rhombohedral Ca2IrBiO6 in No. 148 | HSE | Poisson's ratio (Hill average) 0.314 | longitudinal speed of sound in a polycrystal 5.250 km/s | transverse speed of sound in a polycrystal 2.736 km/s | elastic Debye temperature 390.7 K
cubic ordered Ba0.25Sr0.75Cl2 in No. 221 | r²SCAN+rVV10 | energy above hull 19 meV/atom | cohesive energy 4.49 eV/atom | density 3.26 g/cm³
rhombohedral LuCuZn2Te4 in No. 160 | an optimally tuned hybrid with spin-orbit coupling | theoretical band gap 1.24 eV
Tl2PdHgCl6 in C2/m | GGA-PBEsol | mean electron effective mass 1.48 electron masses
tetragonal TiS2 in No. 87 | r²SCAN + spin-orbit coupling | valence spin splitting 0.00 meV | valence spin splitting coefficient α 0.00 eV Å | conduction spin splitting 0.00 meV | conduction spin splitting coefficient α 0.00 eV Å
orthorhombic YCu2In in No. 51 | r²SCAN | permittivity at 633 nm (ε1) -3.4 | permittivity at 633 nm (ε2) 18
rhombohedral HfTi2Nb4Mo in No. 160, (10-17) face | r²SCAN | surface energy 2.26 J/m²
monoclinic K2Cu2PaS4 in No. 12 | HSE | sizes of the largest moments within atomic spheres (Pa) 0.91 μB